Computed values

r²SCAN+rVV10 predicts that orthorhombic FeTaSe4 (Pmn21, no. 31) has a Fe 3d contribution to N(EF) in states per eV per Fe atom of 0.19, a Ta 5d contribution to N(EF) in states per eV per Ta atom of 0.23 and a Se 4p contribution to N(EF) in states per eV per Se atom of 0.16.
DFT-r2SCAN gives Bi4Nb2O11 (P-1) an elastic stiffness C24 of 11.1 GPa, an elastic stiffness C25 of -8.9 GPa, an elastic stiffness C26 of -7.2 GPa, an elastic stiffness C34 of -2.5 GPa, an elastic stiffness C35 of -20.6 GPa and an elastic stiffness C36 of -2.1 GPa.
r²SCAN + spin-orbit coupling predicts that valence-band holes in rhombohedral Cu3VTe3Se (R3m, no. 160) (remark: The undoped crystal's own electrons and holes change the coefficient by 10 μV/K or more up to 10¹⁸ per cm³ at 600 K and up to 10¹⁹ at 900 K, and the second set's often at heavier doping and lower temperature too. Those values hang on the gap, and on giving electrons and holes the same relaxation time. r2SCAN usually makes a gap too narrow. HSE06 gives these bands a gap of 1.03 eV) has a Seebeck coefficient at 300 K and a carrier concentration of 1e+18 cm⁻³ of 391 μV/K, a Seebeck coefficient at 300 K and a carrier concentration of 1e+19 cm⁻³ of 201 μV/K, a Seebeck coefficient at 300 K and a carrier concentration of 1e+20 cm⁻³ of 75 μV/K and a Seebeck coefficient at 300 K and a carrier concentration of 1e+21 cm⁻³ of 51 μV/K.
PBEsol+SOC gives the tetragonal U2Co2Al(100) surface (P4/mbm, no. 127) (film 3.5 angstroms in thickness) a net magnetization of 0.21 μ_B/atom.